Simulation summary

| crystal | symmetry | system | functional | result |
|---|---|---|---|---|
| Fe7Ge | P4/mmm | double counting: fixed, bands: r2scan, kelvin: 600 | r²SCAN+DMFT at 600 K with a fixed double counting | magnetic-ion character at the poorer band edge in DMFT, set to 0 if gapless or if a wide band determines the gap 0.00 %; site-averaged persistent magnetic moment μ_Fe in DMFT 1.63 μ_B |
| Co₄Ni | P2₁3, cubic | double counting: fixed, bands: r2scan, kelvin: 600 | r²SCAN+DMFT at 600 K with a fixed double counting | magnetic-ion character at the poorer band edge in DMFT, set to 0 if gapless or if a wide band determines the gap 0.00 %; site-averaged persistent magnetic moment μ_Co in DMFT 0.76 μ_B |
| FePd₆Au | P4/mmm, tetragonal | - | r²SCAN+DMFT at 600 K with a fixed double counting | magnetic-ion character at the poorer band edge in DMFT, set to 0 if gapless or if a wide band determines the gap 0.00 %; site-averaged persistent magnetic moment μ_Fe in DMFT 3.20 μ_B |
| Ti7Ni3 | P63mc | - | r²SCAN+DMFT at 600 K with a fixed double counting | magnetic-ion character at the poorer band edge in DMFT, set to 0 if gapless or if a wide band determines the gap 0.00 % |
| HfFe₆Ga₆ | Immm, orthorhombic | - | PBEsol+DMFT at 600 K with a fixed double counting | magnetic-ion character at the poorer band edge in DMFT, set to 0 if gapless or if a wide band determines the gap 0.00 %; site-averaged persistent magnetic moment μ_Fe in DMFT 1.47 μ_B |
| V2Cu3Sb4 | P63/mmc | - | PBEsol+DMFT at 600 K with a fixed double counting | magnetic-ion character at the poorer band edge in DMFT, set to 0 if gapless or if a wide band determines the gap 0.00 % |
| PdSi2P3 | Imm2 | - | PBEsol+DMFT at 600 K with a fixed double counting | magnetic-ion character at the poorer band edge in DMFT, set to 0 if gapless or if a wide band determines the gap 0.00 % |
| PdVSe₄ | R3̄m, rhombohedral | j: 0.32, double counting: fixed, bands: r2scan, kelvin: 600 | r²SCAN+DMFT at 600 K with J = 0.32 eV and a fixed double counting | magnetic-ion character at the poorer band edge in DMFT, set to 0 if gapless or if a wide band determines the gap 0.00 % |